DFT results

YP [I4/mmm, tetragonal]; PBEsol; unit-cell volume (Z = 2) 87.94 Å³
La₂Ta₂O₇Cl₂ [P4₂/m, tetragonal]; PBEsol; volume of the conventional unit cell (52 atoms) 828.9 Å³
CuPt [P4/mmm, tetragonal]; mBEEF; unit cell volume 26.20 Å³; number of formula units Z 1
Ba3Mn5O8 [P-4]; r²SCAN+U; cell volume V (Z = 1) 263.7 Å³
Sr24Nb15O60(AsO4) [R3m]; r2SCAN; unit-cell volume (hexagonal axes) 4855 Å³; number of atoms in the cell 312
Ba₂ZrNbO₆ [P4/mmm, tetragonal]; SevenNet-l3i5 (machine-learned potential); unit cell volume 148.6 Å³; number of atoms in the cell 10
double perovskite Cs₂NaBiCl₆; optB88-vdW; unit cell volume 1270 Å³; number of atoms in the cell 40; volume per atom 31.75 Å³
CaHfZn [P4/nmm]; r2SCAN; cell volume 144.2 Å³; number of atoms in the cell 6
UPtGe [Pnma, orthorhombic]; r2SCAN; conventional cell volume 241.1 Å³; number of atoms in the cell 12
KPdF₄ [P2₁/c, monoclinic]; r2SCAN; unit cell volume (12 atoms) 179.3 Å³
Pt4Ga7Al [Amm2]; PET-OMat-S (machine-learned potential); volume of the unit cell (24 atoms) 433.0 Å³; volume per atom 18.04 Å³
Cs2NaZnF6 [Fm-3m]; WC; volume of the unit cell 656.5 Å³; number of formula units Z 4
AlB₅N₆ [R3, rhombohedral]; GAM; unit cell volume (hexagonal axes) 240.1 Å³; number of formula units Z 3
ordered LaIn₀.₂₅Ga₀.₇₅ [R3̄m, rhombohedral]; PBEsol; unit cell volume (hexagonal axes) 637.4 Å³; number of atoms in the cell 24
L21 Ni₂VAl; r2SCAN; volume of the unit cell 189.9 Å³; number of atoms in the cell 16
MnWB₄ [Immm, orthorhombic]; HISS (remark: doubtful); volume of the conventional unit cell (Z = 2) 104.7 Å³
Cd₈SSe₄Te₃ [P3m1, trigonal]; Stillinger-Weber (force field); cell volume V 472.8 Å³; number of formula units Z 1
C₇H₅CuN₃O₂ [Pnma, orthorhombic]; r²SCAN+rVV10; unit-cell volume (72 atoms) 742.3 Å³
FeVO₄ [P3₁21, trigonal]; r2SCAN; volume of the unit cell 294.5 Å³; number of atoms in the cell 18
Ca3Mg2Ga4 [C2/m]; MACE-MPA-0 (machine-learned potential); cell volume 442.6 Å³; number of formula units Z 2
La₃Zn₂Sn₂ [Immm, orthorhombic]; PBEsol; unit-cell volume 383.7 Å³; number of atoms in the cell 14
TlPt2S3 [R-3m]; r²SCAN+rVV10; conventional cell volume (hexagonal axes) 785.2 Å³; number of atoms in the cell 36
Au4ZnCdO8 [F-43m]; PBEsol; unit cell volume (56 atoms) 755.2 Å³; volume per atom 13.48 Å³
VNiRh [Imm2]; r2SCAN; cell volume (6 atoms) 74.64 Å³
WTlO₄ [Cmmm, orthorhombic]; AM05; cell volume (12 atoms) 173.3 Å³
cubic BaZrO3 [Pm-3m]; rigid-ion Morse (force field); volume of the conventional unit cell (5 atoms) 73.89 Å³; volume per atom 14.78 Å³
Ru₅Ni₃Ir₃Co [Imm2, orthorhombic]; PBEsol; unit cell volume (24 atoms) 302.5 Å³
Ba₂Zn₂OSe₂F₂ [I4/mmm, tetragonal]; r2SCAN; unit cell volume (Z = 2) 346.9 Å³
Ni2Ti3Cu3Al2 [Pm]; MACE-MPA-0 (machine-learned potential); unit cell volume 138.2 Å³; number of atoms in the cell 10
BeHg6Te7 [R3m]; PBEsol; unit cell volume (hexagonal axes) 1374 Å³; number of atoms in the cell 42; volume per atom 32.72 Å³
Pd₈Si₂P [C2/m, monoclinic]; r2SCAN; cell volume V (Z = 2) 315.7 Å³
AgNiFeF₆ [P4₂nm, tetragonal]; r²SCAN+U; volume of the unit cell 232.4 Å³; number of formula units Z 2; volume per atom 12.91 Å³